r2SCAN run on RuPdZnGa (Pmmm) finished: mean Bader basin volume (Ru) = 16.6 Å³, mean Bader basin volume (Pd) = 16.1 Å³, mean Bader basin volume (Zn) = 10.6 Å³, mean Bader basin volume (Ga) = 11.4 Å³
r2SCAN with HSE06 band edges run on Be2Ge2As3P (C2), As vacancy, site 2a at 0 0.77 0, in the growth that favours it most finished: formation energy with Fermi level at valence band top (charge +1) = 1.60 eV, formation energy with Fermi level at valence band top (charge 0) = 2.08 eV, formation energy with Fermi level at valence band top (charge -1) = 2.89 eV
HISS run on SrPtO3 (Imma), +1% biaxial strain in the (100) plane finished: calculated band gap = 2.22 eV
r2SCAN run on Au5Si (Cm) finished: volume = 17.6 Å³/atom
r2SCAN run on BaRuZnP (P4/nmm) finished: field gradient Vzz (Ba) = -14.7 ×10²¹ V/m², field gradient's asymmetry (Ba) = 0.00, quadrupole coupling size (Ba) = 83.7 MHz, highest NQR line (Ba) = 41.9 MHz, field gradient Vzz (Ru) = 6.04 ×10²¹ V/m², field gradient's asymmetry (Ru) = 0.00
r2SCAN+rVV10 run on KLiOsBr6 (P-31c) finished: magnetisation = 0.085 T
r2SCAN+U run on NaCr2Cl6 (C2/m) finished: Curie Weiss temperature = 203 K
SevenNet-l3i5 (machine-learned potential) run on Heusler TiCo2Al (Fm-3m), +2% uniaxial strain along [110] finished: lowest optical phonon at the zone centre (negative if imaginary) = 142.9 cm⁻¹
r2SCAN run on YAsSe (Pnma), As_Y–Y_As double antisite, charge: 0 finished: energy to exchange two nearby atoms = 4.47 eV
r2SCAN run on Tl2MoO4 (C2), Cd substituting for Tl (6-fold site), 1 in 8 finished: mean distance from the doped site to its 6 nearest neighbours = 2.644 Å, change in volume per atom = 1.028 %
MS2 run on HfVO4 (C2/m) finished: largest spin moment on one atom = 0.992 μB
PET-OMat-S (machine-learned potential) run on RuCoCuGa (P4mm) finished: bulk modulus = 172 GPa
r2SCAN+rVV10 run on rhombohedral Ga2O3(01-12) covered by orthorhombic Si2N2O(110) finished: work of separation = 3.00 J/m², shortest distance across = 1.67 Å, interface dipole = 0.822 eV
r2SCAN+U run on Bi2CoO6 (P4_2/mnm) finished: field gradient Vzz (Bi) = 13.5 ×10²¹ V/m², field gradient's asymmetry (Bi) = 0.86, quadrupole coupling size (Bi) = 138 MHz, highest NQR line (Bi) = 21.6 MHz, field gradient Vzz (Co) = -11.2 ×10²¹ V/m², field gradient's asymmetry (Co) = 0.12
r2SCAN run on FeCo3Ni3 (P63/m) finished: volume = 10.7 Å³/atom
r2SCAN run on Co2N (Pnnm) finished: elastic constant (C11) = 284 GPa, elastic constant (C12) = 163 GPa, elastic constant (C13) = 139 GPa, elastic constant (C22) = 313 GPa, elastic constant (C23) = 139 GPa, elastic constant (C33) = 314 GPa
r2SCAN run on FeNi5Cu2 (I4/mmm) finished: plasma frequency = 5.84 eV, rms Fermi velocity = 5.22 ×10⁵ m/s, resistivity times mean free path = 9.63 ×10⁻¹⁶ Ω m², lowest plasma frequency = 5.79 eV, highest plasma frequency = 5.94 eV, resistivity times mean free path along best axis = 9.30 ×10⁻¹⁶ Ω m²
HSE06 run on Cs3PbCd2Br9 (P-3m1) finished: calculated band gap = 2.20 eV
r2SCAN with HSE06 band edges run on largely disordered ReY/HfO2 stack (remark: a learned potential made the glass; doubtful) finished: hole barrier = 4.475 eV
r2SCAN run on Sr4RhO6 (R-3c) finished: elastic constant (C11) = 163 GPa, elastic constant (C12) = 73.1 GPa, elastic constant (C13) = 64.3 GPa, elastic constant (C33) = 220 GPa, elastic constant (C44) = 60.6 GPa, elastic constant (C14) = 4.3 GPa
r2SCAN run on CdZn2S2Se (C222), +1.5% biaxial strain in the (001) plane, other dimensions held finished: calculated smallest direct gap = 1.283 eV
r2SCAN + SOC run on Y3Fe6Co2Ni (R-3m) finished: magnetic anisotropy constant = 0.58 MJ/m³, magnetic anisotropy energy = 0.075 meV per magnetic atom, magnetic anisotropy field = 1.3 T, magnetic hardness parameter = 0.78, bound on the energy product = 240 kJ/m³, spin magnetisation = 1.10 T
PBEsol+DMFT run on PdCuSe4 (P2/m) finished: largest lasting moment of a d shell in the paramagnet = 0.048 μB, largest instantaneous moment of a d shell = 0.941 μB, mass enhancement of the quasiparticles = 1.035
r2SCAN+rVV10 shifted to the HSE06 gap run on C14H14N4S2 (P2_1/c) finished: refractive index at long wavelengths = 1.85, electronic permittivity = 3.42, refractive index at 589 nm = 1.91, birefringence at long wavelengths = 0.251, birefringence at 589 nm = 0.291, Abbe number = 16
r2SCAN+rVV10 shifted to the HSE06 gap run on yttrium oxybromide (YOBr) (P4/nmm) finished: refractive index at 589 nm (across c) = 2.05, refractive index at 589 nm (along c) = 1.95
r2SCAN + SOC run on lead iodide (PbI2) (P6_3mc) finished: valence spin splitting = 0.00 meV, conduction spin splitting = 0.00 meV
r2SCAN run on chalcopyrite zinc germanium arsenide (I-42d) finished: mean electronic permittivity = 13.56
PBEsol+DMFT at 600 K with a fixed double counting run on FeNbTe2 (Pmna), double counting: fixed, kelvin: 600 finished: magnetic ions' share of the states at the poorer edge of the gap by DMFT, taken as 0 if there is no gap or a wide band sets it = 0.00 %
r2SCAN run on CaCeN2 (R-3m) finished: volume = 15.7 Å³/atom
r2SCAN run on H-type lanthanum disilicate (P-1), +1.6% uniaxial strain along [010] finished: lowest optical phonon at the zone centre (negative if imaginary) = 46.97 cm⁻¹, mean electronic relative permittivity = 3.436, long-wavelength refractive index (mean over directions) = 1.854; vs lab value: unstrained La2Si2O7 (phase not stated): refractive index = 1.752 (at 589 nm, least principal value)
BEEF-vdW run on Fe3Si4 (C2/m), no spin finished: calculated band gap = 0.00 eV
r2SCAN+rVV10 run on Rb2TlPa3Se8 (Cm) finished: energy of formation = -1.42 eV/atom